Calculated properties

compound  symmetry  system  functional  remark  result
TiRu6Al  Pmm2  -  PBEsol+SOC  -  density of states within about 0.2 eV of the Fermi level 0.960 states/eV per atom
YFe2S3  P-3m1  -  DFT (PBEsol)  not the ground state  density of states within about 0.2 eV of the Fermi level 1.165 states/eV per atom; spin polarisation near the Fermi level -87.61 %; shear modulus (Hill average) 30.73 GPa; Young's modulus (Hill average) 82.87 GPa; elastic constant C11 129.8 GPa; elastic constant C12 67.87 GPa
tetragonal ordered InAs0.5Sb0.5  P4/nmm  Pmmn before relaxation  DFT (PBEsol)  doubtful  density of states within about 0.2 eV of the Fermi level 0.359 states/eV per atom
hexagonal HfSe  P63/mmc  -  hybrid DFT (HSE06)  -  density of states within about 0.2 eV of the Fermi level 0.183 states/eV per atom
cubic SnHg3S4  Pm-3m  keeping the Pb3SnS4 lattice  TASK  -  density of states within about 0.2 eV of the Fermi level 0.183 states/eV per atom
rhombohedral ordered ScSe0.5S0.5  R-3m  -  optB88-vdW  -  density of states within about 0.2 eV of the Fermi level 0.534 states/eV per atom; mean Fermi velocity 3.823 10⁵ m/s; energy relative to the R3m structure 0.44 meV/atom
tetragonal InRu2Y3  P4/mmm  -  DFT (PBEsol)  -  density of states within about 0.2 eV of the Fermi level 0.510 states/eV per atom; Drude plasma energy (mean over directions) 5.117 eV; Drude plasma energy (in the basal plane) 5.242 eV; Drude plasma energy (along c) 4.856 eV; resistivity times mean free path, ρλ (mean over directions) 12.07 10⁻¹⁶ Ω m²; resistivity times mean free path, ρλ (in the basal plane) 11.59 10⁻¹⁶ Ω m²
hexagonal HgP2  P63/mmc  pressure: 4 GPa  r²SCAN+D3(BJ)  -  density of states within about 0.2 eV of the Fermi level 0.130 states/eV per atom
tetragonal PdCo2GeSi2  P4/mmm  pressure: 12 GPa  LAK  -  density of states within about 0.2 eV of the Fermi level 0.302 states/eV per atom; spin polarisation near the Fermi level -4.34 %; largest spin moment on one atom 0.810 μB
tetragonal Ag4RuTi3  P4/mmm  -  r²SCAN+D3(BJ)-ATM  -  density of states within about 0.2 eV of the Fermi level 0.659 states/eV per atom; spin polarisation near the Fermi level 9.45 %; largest spin moment on one atom 0.868 μB
rhombohedral In3B2P2Sb3  R3m  -  hybrid DFT (HSE06)  -  density of states within about 0.2 eV of the Fermi level 0.107 states/eV per atom
rhombohedral ordered PbSi0.25Ge0.75  R3m  -  SCAN  -  density of states within about 0.2 eV of the Fermi level 0.387 states/eV per atom